Simulation summary

HSE06 gives holes trapped by the film itself in non-crystalline O0.6La0.4 (mean across sites) (remark: this method failed its lab check; a learned potential made the glass) a U_eff = E(q+1) + E(q−1) − 2E(q) at q = +1 of -0.85 eV. r2SCAN gives Nb2V4Co3N3 [C2/c, monoclinic] a magnetization M of 0.43 μB per atom. r2SCAN with HSE06 band edges predicts that La at the Sr position in SrGa2O4 [P21, monoclinic] (Wyck. 2a, frac. coords. 0.2 0 0.04, most defect-favoring growth limit) has an E_form (EF at midgap) of -0.83 eV. r2SCAN+rVV10 predicts that K2TlAgBr4 [Cmcm, orthorhombic] has a K 3p orbital occupancy per atom of 6.0, an occupied K 3p band centre relative to the VBM of -11.90 eV, a Tl 6s orbital occupancy per atom of 2.0, an occupied Tl 6s band centre relative to the VBM of -3.50 eV, a Tl 6p orbital occupancy per atom of 0.8 and an Ag 4d orbital occupancy per atom of 9.9. r2SCAN gives Heusler Co2VAl a closest Co–Al contact distance of 2.48 Å and a closest Co–V contact distance of 2.48 Å. HSE06 gives a vacant Ca site in ordered Sr0.25Ca0.75O [Pm-3m, cubic] (remark: further charges may be stable) a trap level Et − Ev (2+/-) of 0.43 eV, a trap depth Ec − Et (2+/-) of 4.59 eV, a trap level Et − Ev (-/2-) of 0.68 eV and a trap depth Ec − Et (-/2-) of 4.34 eV. DD-RSH-CAM gives a vacant S site in BiAl2S4 [P4/nnc, tetragonal] a trap level Et − Ev (2+/0) of 2.03 eV, a trap depth Ec − Et (2+/0) of 1.79 eV, an acceptor ionization energy (0/-) of 2.81 eV, a trap depth Ec − Et (0/-) of 1.02 eV, a trap level Et − Ev (-/2-) of 3.78 eV and a trap depth Ec − Et (-/2-) of 0.05 eV. HSEsol+SOC predicts that 2H-TaS2 has a density of electronic states g(E) within roughly 0.2 eV on either side of the Fermi level of 0.530 states/eV per atom.